Computed values

[DFT (r2SCAN)] Rh2MnAl [P4/mmm]: energy above the ground-state hull = 13 meV/atom, cohesive energy Ec = 5.26 eV per atom, DOS at EF = 0.44 per eV per atom, unrenormalised electronic heat capacity coefficient = 4.16 mJ/(mol K²), volumetric mass density = 8.81 g/cm³
[DFT (r2SCAN)] WMo2MnB4 [Amm2, No. 38]: energy above the ground-state hull = 24 meV/atom, cohesive energy Ec = 6.36 eV per atom, DOS at EF = 0.37 per eV per atom, unrenormalised electronic heat capacity coefficient = 6.96 mJ/(mol K²), volumetric mass density = 9.87 g/cm³, energy of formation including the spin-orbit interaction = -0.452 eV per atom
[DFT (r2SCAN)] Zn4Al [R-3m]: energy above the ground-state hull = 27 meV/atom, cohesive energy Ec = 1.87 eV per atom, DOS at EF = 0.28 per eV per atom, unrenormalised electronic heat capacity coefficient = 3.35 mJ/(mol K²), volumetric mass density = 6.52 g/cm³
[DFT (r2SCAN)] Sr3Cu4Sn4 [Immm]: energy above the ground-state hull = 46 meV/atom, cohesive energy Ec = 3.50 eV per atom, DOS at EF = 0.39 per eV per atom, unrenormalised electronic heat capacity coefficient = 10.2 mJ/(mol K²), volumetric mass density = 6.05 g/cm³, energy of formation including the spin-orbit interaction = -0.414 eV per atom